First-principles data

Q: What does DFT-r2SCAN give for PbLuCuSe3 (Cmcm)?
A: The principal EFG component Vzz at the Cu site is 1.32 ×10²¹ V/m², the asymmetry parameter of the electric field gradient at Cu is 0.47, the Cu quadrupolar coupling constant CQ (absolute value) is 7.02 MHz and the highest zero-field quadrupole resonance frequency of the Cu nuclei is 3.63 MHz.

Q: What does DFT-r2SCAN give for orthorhombic Mn5Co6Si (Immm)?
A: The principal EFG component Vzz at the Si site is 0.15 ×10²¹ V/m² and the asymmetry parameter of the electric field gradient at Si is 0.73.

Q: What does DFT-r2SCAN give for monoclinic Sr2BiInO6 (P2_1/c)?
A: The principal EFG component Vzz at the Sr site is -5.16 ×10²¹ V/m², the asymmetry parameter of the electric field gradient at Sr is 0.30, the Sr quadrupolar coupling constant CQ (absolute value) is 38.1 MHz, the highest zero-field quadrupole resonance frequency of the Sr nuclei is 6.30 MHz, the principal EFG component Vzz at the Bi site is 3.09 ×10²¹ V/m² and the asymmetry parameter of the electric field gradient at Bi is 0.73.

Q: What does DFT-r2SCAN give for MgGaSb (Pnma)?
A: The principal EFG component Vzz at the Mg site is 0.22 ×10²¹ V/m², the asymmetry parameter of the electric field gradient at Mg is 0.40, the Mg quadrupolar coupling constant CQ (absolute value) is 1.05 MHz, the highest zero-field quadrupole resonance frequency of the Mg nuclei is 0.306 MHz, the principal EFG component Vzz at the Ga site is -4.93 ×10²¹ V/m² and the asymmetry parameter of the electric field gradient at Ga is 0.11.

Task: estimate the r²SCAN+rVV10 result for monoclinic Pd2InF8 (C2/m).
Answer: principal EFG component Vzz at the In site -2.80 ×10²¹ V/m², asymmetry parameter of the electric field gradient at In 0.53, In quadrupolar coupling constant CQ (absolute value) 52.3 MHz and highest zero-field quadrupole resonance frequency of the In nuclei 8.51 MHz

Q: What does DFT-r2SCAN give for monoclinic BaRhIn (P2_1/c)?
A: The principal EFG component Vzz at the In site is -22.8 ×10²¹ V/m², the asymmetry parameter of the electric field gradient at In is 0.47, the In quadrupolar coupling constant CQ (absolute value) is 426 MHz and the highest zero-field quadrupole resonance frequency of the In nuclei is 69.7 MHz.

Task: estimate the DFT-r2SCAN result for tetragonal Hf2ZrPd3 (P4/mmm).
Answer: principal EFG component Vzz at the Hf site 4.36 ×10²¹ V/m², asymmetry parameter of the electric field gradient at Hf 0.00, Hf quadrupolar coupling constant CQ (absolute value) 356 MHz, highest zero-field quadrupole resonance frequency of the Hf nuclei 76.2 MHz, principal EFG component Vzz at the Zr site -1.63 ×10²¹ V/m² and asymmetry parameter of the electric field gradient at Zr 0.00

Q: What does DFT-r2SCAN give for cubic Lu3Ni6Si2 (Im-3m)?
A: The principal EFG component Vzz at the Lu site is 11.4 ×10²¹ V/m², the asymmetry parameter of the electric field gradient at Lu is 0.00, the Lu quadrupolar coupling constant CQ (absolute value) is 963 MHz, the highest zero-field quadrupole resonance frequency of the Lu nuclei is 206 MHz, the principal EFG component Vzz at the Ni site is 2.09 ×10²¹ V/m² and the asymmetry parameter of the electric field gradient at Ni is 0.47.

Task: estimate the DFT-r2SCAN result for orthorhombic Sc5RhPt2 (Pbam).
Answer: principal EFG component Vzz at the Rh site -18.6 ×10²¹ V/m² and asymmetry parameter of the electric field gradient at Rh 0.52

Task: estimate the DFT-r2SCAN result for monoclinic K2Zn3O4 (C2/c).
Answer: principal EFG component Vzz at the K site -2.82 ×10²¹ V/m², asymmetry parameter of the electric field gradient at K 0.71, K quadrupolar coupling constant CQ (absolute value) 4.11 MHz and highest zero-field quadrupole resonance frequency of the K nuclei 2.22 MHz

Q: What does r²SCAN+rVV10 give for triclinic C6H16F6N2OTi (P-1)?
A: The principal EFG component Vzz at the O site is -13.4 ×10²¹ V/m², the asymmetry parameter of the electric field gradient at O is 0.83, the O quadrupolar coupling constant CQ (absolute value) is 8.31 MHz and the highest zero-field quadrupole resonance frequency of the O nuclei is 2.26 MHz.

Task: estimate the DFT-r2SCAN result for monoclinic Ag2TiV2S6 (C2/m).
Answer: principal EFG component Vzz at the V site -2.42 ×10²¹ V/m², asymmetry parameter of the electric field gradient at V 0.08, V quadrupolar coupling constant CQ (absolute value) 3.04 MHz and highest zero-field quadrupole resonance frequency of the V nuclei 0.652 MHz